With r2SCAN+rVV10, we obtain for the 99Ru Mössbauer resonance in Ba4RuCuZn2 in P-6m2 an isomer shift against Ru metal (Ru) of -0.11 mm/s, a quadrupole coupling (Ru) of 0.35 mm/s, a field gradient Vzz (Ru) of 4.46 ×10²¹ V/m² and a field gradient's asymmetry (Ru) of 0.00.
With r²SCAN, we obtain for the 99Ru Mössbauer spectrum of Sr3MgRu2O9 in P-3m1 an isomer shift against Ru metal (Ru) of 0.09 mm/s, a quadrupole coupling (Ru) of -0.04 mm/s, a field gradient Vzz (Ru) of -0.54 ×10²¹ V/m² and a field gradient's asymmetry (Ru) of 0.00.
With r²SCAN, we obtain for the 99Ru Mössbauer resonance in Sc10RuAl3 in P63/mmc an isomer shift against Ru metal (Ru) of 0.46 mm/s, a quadrupole coupling (Ru) of 1.11 mm/s, a field gradient Vzz (Ru) of 14.3 ×10²¹ V/m² and a field gradient's asymmetry (Ru) of 0.00.
With r²SCAN, we obtain for the 99Ru Mössbauer resonance in Y4NiRu2 in R-3m an isomer shift against Ru metal (Ru) of 0.22 mm/s, a quadrupole coupling (Ru) of -0.06 mm/s, a field gradient Vzz (Ru) of -0.81 ×10²¹ V/m² and a field gradient's asymmetry (Ru) of 0.00.
With r²SCAN, we obtain for the 99Ru Mössbauer resonance in Pu2Ru2CP2 in C2/m an isomer shift against Ru metal (Ru) of -0.16 mm/s, a quadrupole coupling (Ru) of -0.10 mm/s, a field gradient Vzz (Ru) of -1.31 ×10²¹ V/m² and a field gradient's asymmetry (Ru) of 0.38.
With r²SCAN, we obtain for the 99Ru Mössbauer resonance in ThRu3Si2 in P6/mmm an isomer shift against Ru metal (Ru) of -0.29 mm/s, a quadrupole coupling (Ru) of 0.62 mm/s, a field gradient Vzz (Ru) of 7.95 ×10²¹ V/m² and a field gradient's asymmetry (Ru) of 0.14.
Calculations on the 99Ru Mössbauer resonance in TlRu(HF2)F4 in P1 with r²SCAN yield an isomer shift against Ru metal (Ru) of -0.37 mm/s, a quadrupole coupling (Ru) of -1.19 mm/s, a field gradient Vzz (Ru) of -15.3 ×10²¹ V/m² and a field gradient's asymmetry (Ru) of 0.74.
Calculations on the 99Ru Mössbauer resonance in C15H16INORu in P-1 with r2SCAN+rVV10 yield an isomer shift against Ru metal (Ru) of -0.43 mm/s, a quadrupole coupling (Ru) of 0.96 mm/s, a field gradient Vzz (Ru) of 12.4 ×10²¹ V/m² and a field gradient's asymmetry (Ru) of 0.55.
With r²SCAN, we obtain for the 99Ru Mössbauer resonance in SmRu2B2 in Fddd an isomer shift against Ru metal (Ru) of 0.01 mm/s, a quadrupole coupling (Ru) of 0.89 mm/s, a field gradient Vzz (Ru) of 11.5 ×10²¹ V/m² and a field gradient's asymmetry (Ru) of 0.63.
With r²SCAN, we obtain for the 99Ru Mössbauer resonance in MoCoRu2 in P4/mmm an isomer shift against Ru metal (Ru) of 0.07 mm/s.
Calculations on the 99Ru Mössbauer resonance in PrRuSn in Pnma with r²SCAN yield an isomer shift against Ru metal (Ru) of -0.48 mm/s, a quadrupole coupling (Ru) of 0.57 mm/s, a field gradient Vzz (Ru) of 7.30 ×10²¹ V/m² and a field gradient's asymmetry (Ru) of 0.31.
Calculations on the 99Ru Mössbauer spectrum of YRu4P12 in Im-3 with r²SCAN yield an isomer shift against Ru metal (Ru) of -0.19 mm/s, a quadrupole coupling (Ru) of 0.68 mm/s, a field gradient Vzz (Ru) of 8.81 ×10²¹ V/m² and a field gradient's asymmetry (Ru) of 0.00.
With r²SCAN, we obtain for the 99Ru Mössbauer resonance in Zr4RuCu3 in P4/mmm an isomer shift against Ru metal (Ru) of 0.25 mm/s, a quadrupole coupling (Ru) of -0.20 mm/s, a field gradient Vzz (Ru) of -2.64 ×10²¹ V/m² and a field gradient's asymmetry (Ru) of 0.00.
With r²SCAN, we obtain for the 99Ru Mössbauer resonance in La2RuPt3Ge4 in P-4m2 an isomer shift against Ru metal (Ru) of -0.53 mm/s, a quadrupole coupling (Ru) of -0.35 mm/s, a field gradient Vzz (Ru) of -4.46 ×10²¹ V/m² and a field gradient's asymmetry (Ru) of 0.00.
Calculations on the 99Ru Mössbauer spectrum of VCrRuGe in F-43m with r²SCAN yield an isomer shift against Ru metal (Ru) of -0.31 mm/s and a quadrupole coupling (Ru) of 0.00 mm/s.
With r²SCAN, we obtain for the 99Ru Mössbauer resonance in V2RuRh in C2/m an isomer shift against Ru metal (Ru) of 0.08 mm/s, a quadrupole coupling (Ru) of -0.13 mm/s, a field gradient Vzz (Ru) of -1.71 ×10²¹ V/m² and a field gradient's asymmetry (Ru) of 0.17.
With r²SCAN, we obtain for the 99Ru Mössbauer resonance in Sc3RuAg2 in P4/mmm an isomer shift against Ru metal (Ru) of -0.06 mm/s, a quadrupole coupling (Ru) of 0.40 mm/s, a field gradient Vzz (Ru) of 5.11 ×10²¹ V/m² and a field gradient's asymmetry (Ru) of 0.00.
Calculations on the 99Ru Mössbauer resonance in Ce2Ru2Al in Cmce with r²SCAN yield an isomer shift against Ru metal (Ru) of -0.04 mm/s, a quadrupole coupling (Ru) of 1.49 mm/s, a field gradient Vzz (Ru) of 19.2 ×10²¹ V/m² and a field gradient's asymmetry (Ru) of 0.53.
With r2SCAN+rVV10, we obtain for the 99Ru Mössbauer spectrum of K2RuCl6 in C2/m an isomer shift against Ru metal (Ru) of -0.37 mm/s, a quadrupole coupling (Ru) of 1.53 mm/s, a field gradient Vzz (Ru) of 19.7 ×10²¹ V/m² and a field gradient's asymmetry (Ru) of 0.11.
With r²SCAN, we obtain for the 99Ru Mössbauer spectrum of Sc6RuAl in I4/mmm an isomer shift against Ru metal (Ru) of 0.06 mm/s, a quadrupole coupling (Ru) of 0.13 mm/s, a field gradient Vzz (Ru) of 1.69 ×10²¹ V/m² and a field gradient's asymmetry (Ru) of 0.20.
With r²SCAN, we obtain for the 99Ru Mössbauer resonance in Y2RuGe in P21/m an isomer shift against Ru metal (Ru) of -0.14 mm/s, a quadrupole coupling (Ru) of -1.06 mm/s, a field gradient Vzz (Ru) of -13.7 ×10²¹ V/m² and a field gradient's asymmetry (Ru) of 0.41.
Calculations on the 99Ru Mössbauer spectrum of C16H22ORu in P-1 with r2SCAN+rVV10 yield an isomer shift against Ru metal (Ru) of -0.33 mm/s, a quadrupole coupling (Ru) of -0.76 mm/s, a field gradient Vzz (Ru) of -9.81 ×10²¹ V/m² and a field gradient's asymmetry (Ru) of 0.77.
With r²SCAN, we obtain for the 99Ru Mössbauer spectrum of Rb3RuF6 in P-1 an isomer shift against Ru metal (Ru) of -0.76 mm/s, a quadrupole coupling (Ru) of -1.81 mm/s, a field gradient Vzz (Ru) of -23.4 ×10²¹ V/m² and a field gradient's asymmetry (Ru) of 0.05.
With r2SCAN+rVV10, we obtain for the 99Ru Mössbauer resonance in Fr2RuBr6 in Fm-3m an isomer shift against Ru metal (Ru) of -0.48 mm/s, a quadrupole coupling (Ru) of -1.55 mm/s, a field gradient Vzz (Ru) of -20.1 ×10²¹ V/m² and a field gradient's asymmetry (Ru) of 0.00.